With r2SCAN meta-GGA, we obtain for K2RuONCl5 [Pnma] a nitrogen electric field gradient (Vzz) of -2.91 ×10²¹ V/m², an EFG asymmetry (N) of 0.02, a magnitude of the N quadrupole coupling constant of 1.44 MHz and a highest NQR transition frequency for N of 1.09 MHz.
With DFT-LDA, we obtain for scandium titanium nitride (ScTi2N3) [P-3m1] a mean density of states in a window of roughly ±0.2 eV centred on EF of 0.325 states/eV per atom.